Crystal & Space group & Case & Functional & Remark & Result \\
\hline
orthorhombic antimony selenide & #62 & holes & HSE06 + SOC & - & absolute Seebeck coefficient S(T = 300 K) at doping level N = 1e+18 cm⁻³ 588 uV/K; absolute Seebeck coefficient S(T = 300 K) at doping level N = 1e+19 cm⁻³ 390 uV/K; absolute Seebeck coefficient S(T = 300 K) at doping level N = 1e+20 cm⁻³ 194 uV/K; absolute Seebeck coefficient S(T = 300 K) at doping level N = 1e+21 cm⁻³ 39 uV/K \\
AsS2 & P-1 & holes & HSE06 + SOC & - & absolute Seebeck coefficient S(T = 300 K) at doping level N = 1e+18 cm⁻³ 628 uV/K; absolute Seebeck coefficient S(T = 300 K) at doping level N = 1e+19 cm⁻³ 430 uV/K; absolute Seebeck coefficient S(T = 300 K) at doping level N = 1e+20 cm⁻³ 234 uV/K; absolute Seebeck coefficient S(T = 300 K) at doping level N = 1e+21 cm⁻³ 74 uV/K \\
In4Te3 & Pnnm & electrons & HSE06 + SOC & - & absolute Seebeck coefficient S(T = 300 K) at doping level N = 1e+18 cm⁻³ -273 uV/K; absolute Seebeck coefficient S(T = 300 K) at doping level N = 1e+19 cm⁻³ -108 uV/K; absolute Seebeck coefficient S(T = 300 K) at doping level N = 1e+20 cm⁻³ -90 uV/K; absolute Seebeck coefficient S(T = 300 K) at doping level N = 1e+21 cm⁻³ -28 uV/K \\
BaCaMgSbP & #36 & holes & HSE06 + SOC & - & absolute Seebeck coefficient S(T = 300 K) at doping level N = 1e+18 cm⁻³ 497 uV/K; absolute Seebeck coefficient S(T = 300 K) at doping level N = 1e+19 cm⁻³ 302 uV/K; absolute Seebeck coefficient S(T = 300 K) at doping level N = 1e+20 cm⁻³ 125 uV/K; absolute Seebeck coefficient S(T = 300 K) at doping level N = 1e+21 cm⁻³ 35 uV/K \\
C4H7N8NaO3 & P-1 & electrons & r2SCAN + SOC & - & absolute Seebeck coefficient S(T = 300 K) at doping level N = 1e+18 cm⁻³ -677 uV/K; absolute Seebeck coefficient S(T = 300 K) at doping level N = 1e+19 cm⁻³ -478 uV/K; absolute Seebeck coefficient S(T = 300 K) at doping level N = 1e+20 cm⁻³ -281 uV/K; absolute Seebeck coefficient S(T = 300 K) at doping level N = 1e+21 cm⁻³ -91 uV/K \\
BiSb$_{3}$Te$_{6}$ & #166 & electrons & HSE06 + SOC & - & absolute Seebeck coefficient S(T = 300 K) at doping level N = 1e+18 cm⁻³ -232 uV/K; absolute Seebeck coefficient S(T = 300 K) at doping level N = 1e+19 cm⁻³ -166 uV/K; absolute Seebeck coefficient S(T = 300 K) at doping level N = 1e+20 cm⁻³ -50 uV/K \\
RbSc(SO$_{4}$)$_{2}$ & #164 & electrons & HSE06 + SOC & - & absolute Seebeck coefficient S(T = 300 K) at doping level N = 1e+18 cm⁻³ -562 uV/K; absolute Seebeck coefficient S(T = 300 K) at doping level N = 1e+19 cm⁻³ -365 uV/K; absolute Seebeck coefficient S(T = 300 K) at doping level N = 1e+20 cm⁻³ -178 uV/K; absolute Seebeck coefficient S(T = 300 K) at doping level N = 1e+21 cm⁻³ -36 uV/K \\
tetragonal tungsten disilicide & #139 & electrons & r2SCAN + SOC & The undoped crystal's own electrons and holes change the coefficient by 10 μV/K or more up to 10²¹ per cm³ at 300 K, up to 10²¹ at 600 K and up to 10²¹ at 900 K, and the second set's often at heavier doping and lower temperature too. Those values hang on the overlap, and on giving electrons and holes the same relaxation time. HSE06 gives these bands no gap & absolute Seebeck coefficient S(T = 300 K) at doping level N = 1e+18 cm⁻³ -1 uV/K; absolute Seebeck coefficient S(T = 300 K) at doping level N = 1e+19 cm⁻³ -1 uV/K; absolute Seebeck coefficient S(T = 300 K) at doping level N = 1e+20 cm⁻³ -1 uV/K; absolute Seebeck coefficient S(T = 300 K) at doping level N = 1e+21 cm⁻³ -1 uV/K \\
MoAl$_{3}$ & #12 & holes & r2SCAN + SOC & The undoped crystal's own electrons and holes change the coefficient by 10 μV/K or more up to 10²⁰ per cm³ at 300 K, up to 10²¹ at 600 K and up to 10²¹ at 900 K, and the second set's often at heavier doping and lower temperature too. Those values, of which some even have their sign reversed, hang on the overlap, and on giving electrons and holes the same relaxation time. HSE06 gives these bands a gap of 0.09 eV & absolute Seebeck coefficient S(T = 300 K) at doping level N = 1e+18 cm⁻³ -16 uV/K; absolute Seebeck coefficient S(T = 300 K) at doping level N = 1e+19 cm⁻³ -2 uV/K; absolute Seebeck coefficient S(T = 300 K) at doping level N = 1e+20 cm⁻³ 80 uV/K; absolute Seebeck coefficient S(T = 300 K) at doping level N = 1e+21 cm⁻³ 42 uV/K \\
RhV3O9 & C2/c & holes & r2SCAN + SOC & The undoped crystal's own electrons and holes change the coefficient by 10 μV/K or more up to 10¹⁹ per cm³ at 900 K, and the second set's often at heavier doping and lower temperature too. Those values, of which some even have their sign reversed, hang on the gap, and on giving electrons and holes the same relaxation time. r2SCAN usually makes a gap too narrow. HSE06 gives these bands a gap of 2.19 eV & absolute Seebeck coefficient S(T = 300 K) at doping level N = 1e+18 cm⁻³ 706 uV/K; absolute Seebeck coefficient S(T = 300 K) at doping level N = 1e+19 cm⁻³ 508 uV/K; absolute Seebeck coefficient S(T = 300 K) at doping level N = 1e+20 cm⁻³ 310 uV/K; absolute Seebeck coefficient S(T = 300 K) at doping level N = 1e+21 cm⁻³ 113 uV/K \\
MgHg2Cd2Se5 & I-4m2 & holes & HSE06 + SOC & - & absolute Seebeck coefficient S(T = 300 K) at doping level N = 1e+18 cm⁻³ 483 uV/K; absolute Seebeck coefficient S(T = 300 K) at doping level N = 1e+19 cm⁻³ 294 uV/K; absolute Seebeck coefficient S(T = 300 K) at doping level N = 1e+20 cm⁻³ 142 uV/K; absolute Seebeck coefficient S(T = 300 K) at doping level N = 1e+21 cm⁻³ 37 uV/K \\
Ba$_{2}$Sn & #62 & electrons & HSE06 + SOC & - & absolute Seebeck coefficient S(T = 300 K) at doping level N = 1e+18 cm⁻³ -344 uV/K; absolute Seebeck coefficient S(T = 300 K) at doping level N = 1e+19 cm⁻³ -163 uV/K; absolute Seebeck coefficient S(T = 300 K) at doping level N = 1e+20 cm⁻³ -51 uV/K; absolute Seebeck coefficient S(T = 300 K) at doping level N = 1e+21 cm⁻³ -29 uV/K \\
MgB7 & Imma & holes & r2SCAN + SOC & - & absolute Seebeck coefficient S(T = 300 K) at doping level N = 1e+18 cm⁻³ 606 uV/K; absolute Seebeck coefficient S(T = 300 K) at doping level N = 1e+19 cm⁻³ 409 uV/K; absolute Seebeck coefficient S(T = 300 K) at doping level N = 1e+20 cm⁻³ 222 uV/K; absolute Seebeck coefficient S(T = 300 K) at doping level N = 1e+21 cm⁻³ 72 uV/K \\
In$_{4}$As$_{3}$P & #25 & electrons & r2SCAN + SOC & The undoped crystal's own electrons and holes change the coefficient by 10 μV/K or more up to 10¹⁸ per cm³ at 900 K, and the second set's often at heavier doping and lower temperature too. Those values hang on the gap, and on giving electrons and holes the same relaxation time. r2SCAN usually makes a gap too narrow. HSE06 gives these bands a gap of 0.59 eV & absolute Seebeck coefficient S(T = 300 K) at doping level N = 1e+19 cm⁻³ -35 uV/K \\
Ba4Hf3S10 & I4/mmm & electrons & r2SCAN + SOC & The undoped crystal's own electrons and holes change the coefficient by 10 μV/K or more up to 10¹⁸ per cm³ at 900 K, and the second set's often at heavier doping and lower temperature too. Those values hang on the gap, and on giving electrons and holes the same relaxation time. r2SCAN usually makes a gap too narrow. HSE06 gives these bands a gap of 1.43 eV & absolute Seebeck coefficient S(T = 300 K) at doping level N = 1e+18 cm⁻³ -431 uV/K; absolute Seebeck coefficient S(T = 300 K) at doping level N = 1e+19 cm⁻³ -236 uV/K; absolute Seebeck coefficient S(T = 300 K) at doping level N = 1e+20 cm⁻³ -65 uV/K \\
Ge$_{2}$OF$_{5}$ & #12 & holes & r2SCAN + SOC & - & absolute Seebeck coefficient S(T = 300 K) at doping level N = 1e+18 cm⁻³ 731 uV/K; absolute Seebeck coefficient S(T = 300 K) at doping level N = 1e+19 cm⁻³ 532 uV/K; absolute Seebeck coefficient S(T = 300 K) at doping level N = 1e+20 cm⁻³ 335 uV/K; absolute Seebeck coefficient S(T = 300 K) at doping level N = 1e+21 cm⁻³ 139 uV/K \\